DFT results

At the r2SCAN level, CuGd2RbS4 (space group Cmcm) (at 300 kelvin) shows a median free path (heat carriers) of 40 nm, a median speed (heat carriers) of 2.1 km/s and a median lifetime (heat carriers) of 16 ps. According to r2SCAN+U, CeCrB2O6 (space group R-3) (at 300 kelvin) has a median free path (heat carriers) of 36 nm, a median speed (heat carriers) of 3.4 km/s and a median lifetime (heat carriers) of 11 ps. At the r2SCAN level, hcp ruthenium (space group P63/mmc) (at 300 kelvin) shows a median free path (heat carriers) of 51 nm, a median speed (heat carriers) of 2.7 km/s and a median lifetime (heat carriers) of 18 ps. According to r2SCAN+rVV10, In2TeSe2 (space group I41md) (at 600 kelvin) has a median free path (heat carriers) of 19 nm, a median speed (heat carriers) of 1.3 km/s and a median lifetime (heat carriers) of 14 ps. At the r2SCAN level, ordered GaSb0.5P0.5 (space group I-42d) (at 300 kelvin) shows a median free path (heat carriers) of 290 nm, a median speed (heat carriers) of 2.4 km/s and a median lifetime (heat carriers) of 120 ps. At the r2SCAN+U level, Mo2MgO4 (space group Fd-3m) (at 600 kelvin) shows a median free path (heat carriers) of 63 nm, a median speed (heat carriers) of 3.1 km/s and a median lifetime (heat carriers) of 17 ps. According to r2SCAN, InMgYS4 (space group Imma) (at 600 kelvin) has a median free path (heat carriers) of 62 nm, a median speed (heat carriers) of 2.9 km/s and a median lifetime (heat carriers) of 18 ps. According to r2SCAN, TiSi2O6 (space group C2/c) (at 300 K) has a median free path (heat carriers) of 32 nm, a median speed (heat carriers) of 3.9 km/s and a median lifetime (heat carriers) of 8.1 ps.